| crystal | space group | theory | result |
|---|---|---|---|
| iron nickel oxide (FeNi₂O₄) | Fd3̄m | PET-OMat-S (machine-learned potential) | volume of the unit cell 585.2 Å³; number of atoms in the cell 56 |
| caesium bromide (CsBr) | R3m | r²SCAN | volume of the unit cell (hexagonal axes) 584.4 Å³; number of atoms in the cell 12; volume per atom 48.70 Å³ |